Simulation summary

| Formula | Space group | Theory | Result |
|---|---|---|---|
| CsCl-type cobalt monosilicide | Pm-3m, no. 221 | LDA | unit-cell volume (Z = 1) 20.26 Å³ |
| W3MoC4 | Pmm2 | PET-OMat-S (machine-learned potential) | unit-cell volume 84.28 Å³; number of formula units Z 1 |
| trigonal Al1 As4 In3 | P3m1, no. 156 | SevenNet-l3i5+D3(BJ) (machine-learned potential) | unit-cell volume 216.6 Å³; number of formula units Z 1 |
| hexagonal O3 Pt1 Sr1 | P63/mmc, no. 194 | r²SCAN | unit-cell volume (Z = 2) 140.5 Å³ |
| monoclinic Hg1 Se1 Sn1 Te1 | Pm, no. 6 | PET-OMat-S (machine-learned potential) | unit-cell volume (Z = 1) 116.8 Å³ |
| monoclinic Ge1 Rb2 Se3 | C2/m, no. 12 | r2SCAN+rVV10 | unit-cell volume 805.0 Å³; number of atoms in the cell 24; volume per atom 33.54 Å³ |
| tetragonal Co1 Ge1 Zr1 | P4/nmm, no. 129 | HSE06 | unit-cell volume (6 atoms) 92.64 Å³; volume per atom 15.44 Å³ |
| trigonal Ge2 N1 Zr6 | P-31m, no. 162 | r²SCAN | unit-cell volume 184.4 Å³; number of formula units Z 1 |